Calculated properties

According to r²SCAN+rVV10, tsumoite (BiTe) has a visible light transmittance of a film 10 nm thick of 6 %, a Q_LSP (−ε′/ε″) at 633 nm of 0.00, a reflectivity at 633 nm of 66 %, a reflectance contrast between polarisations at 633 nm of 6 points, an imaginary part of the interband dielectric function averaged over 800–2500 nm of 21.9 and a spectrally averaged (700–1350 nm) volume-normalised absorption of a small nanosphere in water of 1.7 μm² per μm³.